Calculated properties

[r2SCAN+SOC] Ti2Ir (space group I4/mmm): volume of the conventional unit cell (6 atoms) = 91.42 Å³, volume per atom = 15.24 Å³
[r2SCAN+D4] Sb9Te (space group P-3m1): unit-cell volume (Z = 6) = 1871 Å³
[HSE] TiRuSi (space group Pnma): cell volume (Z = 4) = 171.3 Å³
[MS0] Mg2Rh3In (space group Cmmm): volume of the conventional unit cell (Z = 2) = 182.3 Å³, volume per atom = 15.19 Å³
[PBE+D3(BJ)] yttrium oxyiodide (YOI) (space group P4/nmm): volume of the conventional unit cell = 139.6 Å³, number of atoms in the cell = 6
[MACE-MPA-0 (machine-learned potential)] Mg8Ga (space group I4/mmm): unit cell volume (Z = 2) = 395.8 Å³, volume per atom = 21.99 Å³
[r²SCAN] Sr3MgGeP4 (space group P-42m): cell volume (Z = 1) = 281.5 Å³, volume per atom = 31.28 Å³
[PET-OMat-S (machine-learned potential)] B2 CuZr: unit cell volume (2 atoms) = 34.80 Å³, volume per atom = 17.40 Å³